First-principles data

formula	symmetry	case	theory	remark	result
Pd₅V₃	Cmmm	-	optPBE-vdW	-	electronic density of states near the Fermi level (within about 0.4 eV) 1.141 states/eV per atom
Zr3SiB	Cmcm	-	DFT-r2SCAN	-	electronic density of states near the Fermi level (within about 0.4 eV) 0.717 states/eV per atom
Pt₃V₂S₃Se₇	P3m1	-	r²SCAN+D3(BJ)	-	electronic density of states near the Fermi level (within about 0.4 eV) 0.435 states/eV per atom; spin polarization near the Fermi level 66.75 %; max. atomic spin moment m_s 1.590 μB
SnZnCu₂Se₂S₂	Cmm2	-	DFT-r2SCAN	-	electronic density of states near the Fermi level (within about 0.4 eV) 0.151 states/eV per atom; highest Gamma-point phonon wavenumber of the calculated cell 306.6 1/cm; ΔH_mix relative to Cu₂ZnSnS₄ (P-42m) and Cu₂ZnSnSe₄ (P-42m) 6.620 meV per atom
ordered Zr₀.₂₅Ti₀.₇₅Au	P4mm	Hf dopant on a Zr site (Hf_Zr), substitution level 1/4	WC	-	electronic density of states near the Fermi level (within about 0.4 eV) 0.610 states/eV per atom
Pt7Cu	Fm-3m	Au substituting for Pt (next to 12 Pt), 1 in 28	optB86b-vdW	-	electronic density of states near the Fermi level (within about 0.4 eV) 1.165 states/eV per atom
Nb₃Ti₃Zr	P2₁/m	-	DFT-HSE06	-	electronic density of states near the Fermi level (within about 0.4 eV) 0.996 states/eV per atom
Sr3La3ScSe8	R-3m	neutral La vacancy, 30-atom cell	DFT-PBEsol	-	electronic density of states near the Fermi level (within about 0.4 eV) 0.193 states/eV per atom
TlWOI₃Br	Cm	-	DFT-HSE06	-	electronic density of states near the Fermi level (within about 0.4 eV) 0.341 states/eV per atom
Co₂PrSi₂	I4/mmm	-	MVS	doubtful: the cells may be in different spin or electronic states, so their differences needn't come from the stated change	electronic density of states near the Fermi level (within about 0.4 eV) 1.206 states/eV per atom; spin polarization near the Fermi level 52.65 %
Ta4ReWMnCu	Pmm2	-	DFT-PBEsol	-	electronic density of states near the Fermi level (within about 0.4 eV) 0.574 states/eV per atom
Zr₄Hf₃N₇	R3	Se dopant on a N site (Se_N) (site 2 of 3), substitution level 1/14	DFT (LDA)	-	electronic density of states near the Fermi level (within about 0.4 eV) 0.350 states/eV per atom
NiTi₃	Imm2	Al dopant on a Ni site (Al_Ni), 11.1% Al doping	r²SCAN+rVV10	-	electronic density of states near the Fermi level (within about 0.4 eV) 1.075 states/eV per atom
Pd₄BaO₈	R-3m	-	DFT-r2SCAN	doubtful: a missing or small moment may come from starting with too little spin, or none	electronic density of states near the Fermi level (within about 0.4 eV) 0.812 states/eV per atom
Rh₅Ta₃	Cmmm	-	DFT (LDA)	-	electronic density of states near the Fermi level (within about 0.4 eV) 0.777 states/eV per atom
Ba2SrAl2SnO9	P-3m1	+2.25% biaxial strain in the (0001) plane	DFT-PBEsol	doubtful: the average over energy may be far from the value at the Fermi level itself, and can even change the other way	electronic density of states near the Fermi level (within about 0.4 eV) 0.681 states/eV per atom